Calculated properties

With r2SCAN+rVV10, we obtain for Cu<sub>2</sub>GaAlTe<sub>4</sub> (I-42m) (at 600 K) a lattice thermal conductivity (a) of 5.8 W/(m K), a lattice thermal conductivity (b) of 5.8 W/(m K) and a lattice thermal conductivity (c) of 4.7 W/(m K). With r2SCAN+U, we obtain for Y<sub>2</sub>FeRuO<sub>7</sub> (Imma) a largest atomic moment of 3.95 μB, a magnetisation of 0.18 T, a size of the spin polarisation at Fermi level of 100 % and a lead of parallel spins over the best other order of -149.6 meV per magnetic atom. With MACE-MPA-0 (machine-learned potential), we obtain for HfSeH<sub>2</sub> (R3m) (-2.25% biaxial strain in the (0001) plane, other dimensions held) a lowest optical phonon at the zone centre (negative if imaginary) of 156.1 cm⁻¹. Calculations on TiMnPd<sub>2</sub> (I4/mmm) with DFT-r2SCAN yield a bulk modulus of 156 GPa. Calculations on CuMnS<sub>2</sub> (C2/m) with DFT-r2SCAN yield a bulk modulus of 65 GPa. Calculations on Mg3Pd2Au2 (C2/m) with DFT-r2SCAN yield an electrons per atom (filled shells, Pd 4d) of 9.6, a band centre from the Fermi level (filled shells, Pd 4d) of -2.63 eV, an electrons per atom (filled shells, Au 5d) of 9.8 and a band centre from the Fermi level (filled shells, Au 5d) of -5.03 eV. Calculations on NbOBrI<sub>2</sub> (C2/m) (at 4 GPa) with GW (G0W0@r2SCAN) yield a calculated smallest direct gap of 1.916 eV. Calculations on the Sc<sub>4</sub>CoCu<sub>3</sub> (110) surface (P4/mmm) (4.5 Å film) with DFT-PBEsol yield a surface energy of 1.38 J/m². Calculations on NaMn<sub>5</sub>Se<sub>8</sub> (Cm) with DFT-HSE06 yield a calculated band gap of 0.00 eV. With DFT-r2SCAN, we obtain for Mg<sub>2</sub>(BO<sub>3</sub>)F (Pnma) a mean phonon frequency (Mg) of 328 cm-1, a mean phonon frequency (B) of 921 cm-1, a mean phonon frequency (O) of 518 cm-1 and a mean phonon frequency (F) of 311 cm-1. With r2SCAN+rVV10, we obtain for La<sub>3</sub>CTe (P2<sub>1</sub>/m) a states at the Fermi level per eV per atom of its element (La 5d) of 0.67, a states at the Fermi level per eV per atom of its element (La 4f) of 0.048, a states at the Fermi level per eV per atom of its element (C 2p) of 0.079, a states at the Fermi level per eV per atom of its element (Te 5s) of 0.005 and a states at the Fermi level per eV per atom of its element (Te 5p) of 0.063. With DFT-r2SCAN, we obtain for Ag<sub>4</sub>HgSi<sub>2</sub>S<sub>7</sub> (Cc) a highest polar longitudinal frequency of 576 cm-1. Calculations on BaMgInSn<sub>2</sub> (I-4m2) with DFT-r2SCAN yield a bulk modulus of 40 GPa. With DFT-r2SCAN, we obtain for C15 TiCr<sub>2</sub> (+3.38% shear strain between [001] and [110]) a mean distance to the nearest neighbour of 2.524 Å, a shortest distance from Cr to its first shell of neighbours of 2.384 Å and a longest distance from Cr to its first shell of neighbours of 2.441 Å. With r2SCAN and r2SCAN+rVV10, we obtain for InGeAsS (P3m1) (remark: signs depend on the cell's orientation) a Pockels coefficient (r33) of -6.52 pm/V, a Pockels coefficient (r51) of -2.44 pm/V, a Pockels coefficient (r13) of -2.34 pm/V and a Pockels coefficient (r22) of -1.59 pm/V. With DFT-r2SCAN, we obtain for EuNiAs<sub>2</sub> (Cmcm) a plasma frequency of 3.15 eV, a rms Fermi velocity of 3.97 ×10⁵ m/s, a resistivity times mean free path of 21.7 ×10⁻¹⁶ Ω m², a lowest plasma frequency of 1.55 eV, a highest plasma frequency of 4.26 eV and a resistivity times mean free path along best axis of 12.9 ×10⁻¹⁶ Ω m². With r2SCAN+rVV10, we obtain for C<sub>6</sub>H<sub>22</sub>N<sub>2</sub>O<sub>6</sub>P<sub>2</sub> (P2<sub>1</sub>/c) a calculated least direct gap of 7.03 eV. Calculations on MnBPO<sub>4</sub>(OH)<sub>2</sub> (P3<sub>1</sub>21) with r2SCAN+U shifted to the HSE06 gap yield a refractive index at 589 nm (across c) of 1.62 and a refractive index at 589 nm (along c) of 1.64. Calculations on HfNi12Ga3 (P4/mmm) with DFT-r2SCAN yield a log moment slope with log volume of 1.03 and a hydrostatic bulk modulus of 202 GPa. With DFT (LDA), we obtain for MnFeCo<sub>3</sub>Ni<sub>3</sub> (P4mm) (+3.6% biaxial strain in the (001) plane) a calculated band gap of 0.00 eV. With r2SCAN+rVV10, we obtain for Rb<sub>3</sub>NiO<sub>2</sub> (P4<sub>2</sub>/mnm) a Curie Weiss temperature of 0.41 K. Calculations on Cr<sub>4</sub>GeC<sub>2</sub>As (P-6m2) with DFT-r2SCAN yield a density of 6.60 g/cm³. Calculations on Rh<sub>2</sub>TaAl (I4/mmm) with DFT-r2SCAN yield a unscreened plasma energy of free electrons of 3.54 eV, a least unscreened plasma energy over polarisations of 2.80 eV, a lowest plasmon of 18.26 eV, a sunlight absorbed by an opaque piece of 48 %, a daylight through a 10 nm film of 19 % and a width of hyperbolic range of 0.00 eV. Calculations on V<sub>2</sub>Rh<sub>3</sub>Ir<sub>3</sub> (P-6m2) with DFT-r2SCAN yield a formation energy of -0.50 eV per atom. With r2SCAN+rVV10, we obtain for C<sub>20</sub>H<sub>14</sub>ClNO<sub>4</sub> (P-1) a field gradient Vzz (N) of -4.15 ×10²¹ V/m², a field gradient's asymmetry (N) of 0.24, a quadrupole coupling size (N) of 2.05 MHz, a highest NQR line (N) of 1.66 MHz, a field gradient Vzz (Cl) of 34.9 ×10²¹ V/m² and a field gradient's asymmetry (Cl) of 0.10. With DFT-HSE06, we obtain for the V<sub>P</sub> defect in MgSiAsP (Cc) (remark: further charges may be stable) a transition level above valence band (+3/+1) of 0.24 eV, a transition level below conduction band (+3/+1) of 1.63 eV, a transition level above valence band (+1/0) of 0.93 eV, a transition level below conduction band (+1/0) of 0.93 eV, a transition level above valence band (0/-1) of 1.21 eV and a transition level below conduction band (0/-1) of 0.65 eV. Calculations on the Ba<sub>La</sub> defect in LaSc<sub>5</sub>Al<sub>4</sub> (P4/mmm) (1 in 4) with vdW-DF3-opt1 yield a density of states within about 0.4 eV of the Fermi level of 0.724 states/eV per atom. With r2SCAN+D3(BJ), we obtain for C<sub>5</sub>H<sub>6</sub>N<sub>2</sub>O<sub>5</sub> (P-1) (-1.2% biaxial strain in the (001) plane) an electron effective mass of 5.05 electron masses. With DFT-r2SCAN, we obtain for Tl6RuF12 (P-1) an electrons per atom (filled shells, Tl 6s) of 1.6, a band centre from the valence band top (filled shells, Tl 6s) of -3.14 eV, an electrons per atom (filled shells, Tl 6p) of 0.5, a band centre from the valence band top (filled shells, Tl 6p) of -3.68 eV, an electrons per atom (filled shells, Ru 4d) of 5.6 and a band centre from the valence band top (filled shells, Ru 4d) of -3.86 eV. With DFT-r2SCAN, we obtain for ScZr<sub>3</sub>C<sub>2</sub>Te<sub>2</sub> (P3m1) a states at the Fermi level per eV per atom of its element (Sc 3d) of 0.59, a states at the Fermi level per eV per atom of its element (Zr 4d) of 0.56, a states at the Fermi level per eV per atom of its element (C 2p) of 0.077, a states at the Fermi level per eV per atom of its element (Te 5s) of 0.009 and a states at the Fermi level per eV per atom of its element (Te 5p) of 0.12. Calculations on electrons as charge carriers in B1 holmium monoarsenide with DFT-HSE06 yield a Seebeck coefficient at 300 K (doping 1e+18 per cm³) of -6 μV/K, a Seebeck coefficient at 300 K (doping 1e+19 per cm³) of -6 μV/K, a Seebeck coefficient at 300 K (doping 1e+20 per cm³) of -7 μV/K and a Seebeck coefficient at 300 K (doping 1e+21 per cm³) of -13 μV/K. With HSE06 with spin–orbit coupling, we obtain for Mg0.375Zn0.625O/Mg0.0625Zn0.9375O on Mg0.0625Zn0.9375O(0001) (remark: this method failed a lab check: barrier for holes) a hole barrier from the first layer into the second of -0.275 eV.